Calculated properties

At the r²SCAN level, ZrTiMn in Imma shows an optical dielectric constant (real part, 633 nm) of 0.74 and a dielectric loss factor ε″ at 633 nm wavelength of 24.

According to r²SCAN, LiCu$_{3}$MnS$_{4}$ in P$\bar{4}$3m, no. 215 has an optical dielectric constant (real part, 633 nm) of 4.1 and a dielectric loss factor ε″ at 633 nm wavelength of 1.9.

According to r2SCAN+rVV10, HfTe2 in P63mc has an optical dielectric constant (real part, 633 nm) of -2.9 and a dielectric loss factor ε″ at 633 nm wavelength of 12.

At the r²SCAN level, ScBe5 in P6/mmm shows an optical dielectric constant (real part, 633 nm) of 1.3 and a dielectric loss factor ε″ at 633 nm wavelength of 15.

At the r²SCAN level, Sc$_{4}$Ru$_{2}$RhIn in R$\bar{3}$m, no. 166 shows an optical dielectric constant (real part, 633 nm) of -2.1 and a dielectric loss factor ε″ at 633 nm wavelength of 13.

According to r²SCAN, La$_{2}$Mg$_{3}$Ag in Pmm2, no. 25 has an optical dielectric constant (real part, 633 nm) of -14 and a dielectric loss factor ε″ at 633 nm wavelength of 18.

According to r²SCAN, Mg$_{3}$Rh$_{2}$PdSn$_{3}$ in P$\bar{6}$2m, no. 189 has an optical dielectric constant (real part, 633 nm) of -3.9 and a dielectric loss factor ε″ at 633 nm wavelength of 16.

According to r²SCAN, NbMoMn$_{4}$ in F$\bar{4}$3m, no. 216 has an optical dielectric constant (real part, 633 nm) of 3.2 and a dielectric loss factor ε″ at 633 nm wavelength of 29.

At the r²SCAN level, Y5Au4Al in P4/mmm shows an optical dielectric constant (real part, 633 nm) of -3.9 and a dielectric loss factor ε″ at 633 nm wavelength of 13.

At the r²SCAN level, Ti$_{3}$Ga in I4/mmm, no. 139 shows an optical dielectric constant (real part, 633 nm) of 4.4 and a dielectric loss factor ε″ at 633 nm wavelength of 26.

At the r²SCAN level, PdZn2 in Cmcm shows an optical dielectric constant (real part, 633 nm) of -12 and a dielectric loss factor ε″ at 633 nm wavelength of 9.7.

At the r²SCAN level, Y$_{2}$NiPt$_{4}$Ga$_{3}$ in P$\bar{4}$m2, no. 115 shows an optical dielectric constant (real part, 633 nm) of -6.6 and a dielectric loss factor ε″ at 633 nm wavelength of 18.

According to r²SCAN, CaNi5 in P6/mmm has an optical dielectric constant (real part, 633 nm) of -8.3 and a dielectric loss factor ε″ at 633 nm wavelength of 20.

At the r²SCAN level, Mo$_{2}$PdPt$_{3}$ in Pmm2, no. 25 shows an optical dielectric constant (real part, 633 nm) of 8.2 and a dielectric loss factor ε″ at 633 nm wavelength of 36.

According to r²SCAN, eta-Ti$_{3}$N$_{2}$ has an optical dielectric constant (real part, 633 nm) of -2.3 and a dielectric loss factor ε″ at 633 nm wavelength of 22.

At the r²SCAN level, Ba$_{2}$Pt$_{6}$AlGe in C2/m, no. 12 shows an optical dielectric constant (real part, 633 nm) of 4.5 and a dielectric loss factor ε″ at 633 nm wavelength of 20.